DFT results

Task: estimate the r²SCAN result for tetragonal Mn2Co [I4/mmm].
Answer: (ρλ)_max (worst transport axis) 149 ×10⁻¹⁶ Ω m²

Task: estimate the r²SCAN result for orthorhombic CoInSn [Pnma].
Answer: net magnetization 0.0 μ_B/atom

Q: What does r²SCAN+SOC give for a neutral vacant In site in tetragonal ScTi2InC [P4/mmm] (30-atom supercell)?
A: The DOS within ~0.4 eV of E_F is 0.790 states/eV per atom.

Task: estimate the r²SCAN+U+rVV10 result for triclinic CoPO3F·3H2O(11-1) surface [P-1] (top layer 2 O, then 2 H).
Answer: tensile surface stress τ averaged over in-plane directions 0.5 N/m

Q: What does MACE-MPA-0 (machine-learned potential) give for rhombohedral Be2Cd3Se5 [R3m]?
A: The compression modulus is 53 GPa.

Q: What does r²SCAN give for hexagonal SmPdCd [P-62m]?
A: The reflectance trough wavelength is 440 nm and the reflectance R(λ_dip) is 45 %.

Task: estimate the r²SCAN result for the (110) surface of ZrRhZnIn [F-43m] (4.6 Å film).
Answer: specific surface energy 1.4 J m⁻²

Q: What does r²SCAN give for monoclinic Cu2Al2SeS3 [C2] (remark: signs depend on the cell's orientation)?
A: The electronic EO coefficient r22^el is 0.35 pm/V.

Q: What does r²SCAN+U give for triclinic NaCa3CeV3O13 [P1]?
A: The net magnetization is 0.0 μ_B/atom.

Q: What does r²SCAN give for TiNiIrZn [F-43m]?
A: The cohesive energy with SOC is 4.85 eV/atom.

Task: estimate the r²SCAN result for LiRaB3S6 [Cc].
Answer: formation energy relative to the convex hull 5 meV atom⁻¹, energy of cohesion 4.63 eV/atom, ρ_calc 2.96 g/cm^3 and spin-orbit-corrected formation energy per atom -1.050 eV/atom

Task: estimate the r²SCAN result for Mg3PtIn [Pmmn].
Answer: colour parameter L* 87, colour parameter a* 2, CIELAB yellow-blue coordinate b* 1 and CIELAB chroma C* 2

Task: estimate the r²SCAN+rVV10 result for triclinic C12H10Br3N2Sb [P-1].
Answer: average QTAIM atomic volume of N 14.2 Å³, average QTAIM atomic volume of H 6.1 Å³, average QTAIM atomic volume of C 10.8 Å³, average QTAIM atomic volume of Sb 20.6 Å³ and average QTAIM atomic volume of Br 38.2 Å³

Task: estimate the r²SCAN result for cubic Mg2Ir6B [Fm-3m].
Answer: C11 386 GPa, C12 187 GPa and C44 116 GPa

Task: estimate the r²SCAN result for orthorhombic Th3NbN6 [Cmc21].
Answer: distance between the nearest niobium and nitrogen atoms 1.92 Å and distance between the nearest thorium and nitrogen atoms 2.34 Å

Task: estimate the r²SCAN with HSE06 band edges result for a vacant S site in tetragonal GeSiS4 [I-4].
Answer: number of unpaired spins in charge state +2 0.00, number of unpaired spins in charge state 0 0.00, number of unpaired spins in charge state -1 1 and number of unpaired spins in charge state -2 0.00

Task: estimate the HSE06 result for trigonal Zn35Pd2O39 [P3].
Answer: theoretical band gap 2.2 eV

Task: estimate the r²SCAN+rVV10 result for titanium monoboride (001)/palladium (100).
Answer: interfacial work of separation 5.06 J m⁻², shortest interfacial contact distance 2.13 Å and contact potential difference (CPD) -1.57 eV

Q: What does HSE06 give for monoclinic Cs2LaNdSe4 [P2/m] (remark: 4f levels left out)?
A: The theoretical band gap is 2.7 eV.

Task: estimate the r²SCAN with spin–orbit coupling result for electron carriers in monoclinic ZrSe2S [P21/m] (remark: The undoped crystal's own electrons and holes change the coefficient by 10 μV/K or more up to 10¹⁹ per cm³ at 900 K, and the second set's often at heavier doping and lower temperature too. Those values hang on the gap, and on giving electrons and holes the same relaxation time. r2SCAN usually makes a gap too narrow. HSE06 gives these bands a gap of 1.25 eV).
Answer: S (900 K, doping 1e+18 cm⁻³) -429 μV/K, S (900 K, doping 1e+19 cm⁻³) -464 μV/K, S (900 K, doping 1e+20 cm⁻³) -293 μV/K and S (900 K, doping 1e+21 cm⁻³) -125 μV/K

Task: estimate the r²SCAN result for monoclinic CoNi2Ir3 [C2/m].
Answer: magnetization 0.73 T and spin polarization at E_F -12 %

Q: What does r²SCAN give for tetragonal V5Mo4Zn [P4/mmm]?
A: The Im ε_inter at ħω = 0.5 eV is 134, the Im ε_inter at ħω = 0.75 eV is 78, the Im ε_inter at ħω = 1 eV is 57, the Im ε_inter at ħω = 1.25 eV is 44, the Im ε_inter at ħω = 1.5 eV is 36 and the Im ε_inter at ħω = 2 eV is 27.

Q: What does r²SCAN+rVV10 give for monoclinic Ag2Sn2Te3 [P21/c]?
A: The E_f is -0.1 eV/atom.

Task: estimate the r²SCAN result for monoclinic Y6P5F [C2/m].
Answer: compression modulus 83 GPa